CrCo₁₄Ni (P4/mmm) by r2SCAN => ρλ product along the least favorable axis 10.3 ×10⁻¹⁶ Ω m², transport spin polarization P_t 0.0 %
Y₆Pt₂C (P2₁/c), (104̄) slab by r2SCAN => γ_surf 1.07 J/m^2
YbZnIn (P6₃/mmc) by r2SCAN => CIELAB lightness L* 80, CIELAB a* (+ red, − green) 6, CIELAB b* 7, C* value in CIELAB color space 9
Ba₃Cu₁₁ (Immm) by r2SCAN => real part of the relative permittivity at 633 nm -6.3, imaginary part of the dielectric constant at a wavelength of 633 nm 13
Ca₆ZrSe₈ (Fm3̄m), under biaxial strain of +1.2% in the (111) plane by PBEsol => lowest ω_opt(Γ) (< 0 if imaginary) 72.11 1/cm, ε_∞ (isotropic average) 6.165, n_∞ (orientational average) 2.483
RbYSe2 (P63/mmc) by r²SCAN+rVV10 shifted to the HSE06 gap => index of refraction at 589 nm for light polarized perpendicular to the c-axis 2.41, refractive index n_c at 589 nm 2.29
ordered Hg₀.₄Cd₀.₄Zn₀.₂Se (C2), (102̄) slab by r²SCAN+rVV10 => γ_surf 0.41 J/m^2
SrIn₂NpF₈ (Pmmm) by r²SCAN shifted to the HSE06 gap => n (E ∥ a, λ = 589 nm) 1.94, refractive index n_b at 589 nm 1.83, refractive index n_c at 589 nm 1.87
Ni₆In₂N (Fm3̄m), (111) slab, slab thickness = 17.3 Å by r²SCAN+rVV10 => average DOS within approximately ±0.2 eV of the Fermi level 0.668 states/eV per atom
Sc(BH₄)₃ (Fm3̄c) by r²SCAN+SOC => conduction-band spin-splitting coefficient α 0.00 eV Å
Ti2MnFe (Fm-3m) by PET-OMat-S (machine-learned potential) => volume 13.1 A^3/atom
BaTa₂O₆ (P3̄1m) by LDA => K_0 103 GPa
ordered Li₀.₅Na₀.₅AgSe (P3̄m1) by HSE06 => theoretical bandgap 0.93 eV
Zr₂ON₂ (C2/m) by G0W0 with spin-orbit coupling => theoretical bandgap 2.90 eV
Mn2PdTe4 (C2/m) by r2SCAN => ΔE_f -0.42 eV atom⁻¹
Sc₆PtSe₅ (C2/m) by r2SCAN => shortest interatomic distance 2.601 Å